Crystal; Space group; Case; Theory; Result
Mo7Ti; Im-3m; -; PBEsol+DMFT at 600 K with a fixed double counting, paramagnetic; "paramagnet's gap by DMFT 0.0 eV; mass enhancement by DMFT 1.09; electronic heat capacity coefficient γ by DMFT, per formula unit 9.5 mJ/(mol K²); instantaneous local moment by DMFT 1.751 μB; lasting local moment by DMFT 0.08 μB"
Fe2Si; P-3m1; u: 7.4, j: 0.88, double counting: fixed, bands: r2scan, kelvin: 640; r2SCAN+DMFT at 640 K with U = 7.4 eV, J = 0.88 eV and a fixed double counting, paramagnetic; "paramagnet's gap by DMFT 0.0 eV; paramagnet's largest lasting local moment along one axis by DMFT 2.27 μB; largest instantaneous local moment along one axis by DMFT 2.57 μB"
Pd4NiCa; P-6m2; double counting: fixed, kelvin: 600; PBEsol+DMFT at 600 K with a fixed double counting, paramagnetic; "paramagnet's gap by DMFT 0.0 eV; paramagnet's largest lasting local moment along one axis by DMFT 0.90 μB; largest instantaneous local moment along one axis by DMFT 1.05 μB"
Cu2Ni6Co2H5; P-3m1; double counting: fixed, bands: r2scan, kelvin: 600; r2SCAN+DMFT at 600 K with a fixed double counting, paramagnetic; "paramagnet's gap by DMFT 0.0 eV; paramagnet's largest lasting local moment along one axis by DMFT 0.94 μB; largest instantaneous local moment along one axis by DMFT 1.66 μB"
HfTi2Nb5Se12; P321; double counting: fixed, bands: r2scan, kelvin: 600; r2SCAN+DMFT at 600 K with a fixed double counting, paramagnetic; "paramagnet's gap by DMFT 0.0 eV; paramagnet's largest lasting local moment along one axis by DMFT 0.77 μB; largest instantaneous local moment along one axis by DMFT 1.67 μB"
Nb5Ti3S12; P321; double counting: fixed, bands: pbesol, kelvin: 600; PBEsol+DMFT at 600 K with a fixed double counting, paramagnetic; "paramagnet's gap by DMFT 0.0 eV; mass enhancement by DMFT 2.42; electronic heat capacity coefficient γ by DMFT, per formula unit 136.8 mJ/(mol K²); paramagnet's largest lasting local moment along one axis by DMFT 0.79 μB; largest instantaneous local moment along one axis by DMFT 1.67 μB"
Fe4ZrSc; F-43m; -; r2SCAN+DMFT at 600 K with a fixed double counting, paramagnetic; "paramagnet's gap by DMFT 0.0 eV; largest instantaneous local moment along one axis by DMFT 1.98 μB; paramagnet's largest lasting local moment along one axis by DMFT 0.86 μB"
Co3Se4; C2/m; double counting: fixed, bands: pbesol, kelvin: 600; PBEsol+DMFT at 600 K with a fixed double counting, paramagnetic; "paramagnet's gap by DMFT 0.0 eV; mass enhancement by DMFT 1.45; electronic heat capacity coefficient γ by DMFT, per formula unit 14.3 mJ/(mol K²); paramagnet's largest lasting local moment along one axis by DMFT 0.34 μB; largest instantaneous local moment along one axis by DMFT 1.43 μB"